compound; space group; case; theory; remark; net magnetic moment μ [μB per atom]
Ge2VBr6; #12; -; r²SCAN+U+rVV10; -; 0.33
Mn3CdGe2; #191; -; HSE03; -; 1.61
MgInZrN3; #156; -; r²SCAN; -; 0.00
CaO2; #15; -; HSE; -; 0.00
CuAlSeS; #9; -; r²SCAN; -; 0.00
Fe2Pd5; #71; -; GGA-PBEsol; -; 1.09
α-As2Te3; C2/m; -; r²SCAN+rVV10; -; 0.00
Ti4WBi2; #140; -; r²SCAN; -; 0.00
Rb2Fe4O7; #162; -; r²SCAN+U; -; 0.00
CsGdCdSe3; #63; -; r²SCAN; -; 1.17
Ag2BiCl2F3; #2; -; HSE; -; 0.00
In2Pu2Br7; #65; -; r²SCAN+rVV10; -; 1.00
EuAl2As2O7; R32; -; r²SCAN; -; 0.58
Bi3Mn2Sb3O14; R-3m; -; r²SCAN+U; -; 0.00
KCuPO4; #64; -; r²SCAN+U; -; 0.00
Fe2Ni2Cu; C2/m; -; r²SCAN; -; 1.43
TlAgSi2O6; C2/c; -; r²SCAN; -; 0.00
melilite-type Ba2MnSi2O7; -; -; r²SCAN+U; -; 0.00
SnVO2; #12; -; r²SCAN+U; the magnetic order is undecided; 0.00
Fe6GaAl5; #65; -; r²SCAN; -; 0.00
Pb15Tm8CdSb8O48; P1; -; r²SCANh; 4f moments left out; 0.00
BaMgPF; #129; -; r²SCAN; -; 0.00
La2FeN3; #71; -; r²SCAN+rVV10; -; 0.00
CsTiSe2; #15; -3% (100) biaxial strain; r²SCAN; -; 0.25
BaPaUO6; #163; -; r²SCAN; -; 0.11
Y3Ni7P4; #12; -; r²SCAN; -; 0.00
Ti3PtP2; #115; -; r²SCAN+rVV10; -; 0.00
KSnMoF6; #143; -; r²SCAN+U; -; 0.00
Rb2U3Po6; C2/m; -; r²SCAN+rVV10; -; 0.73
Nb3Fe8Rh; #156; -; r²SCAN; -; 1.49
Co6ZnAl5; #65; -; r²SCAN; -; 0.00
NpBr4; I41/amd; -; HISS; -; 0.60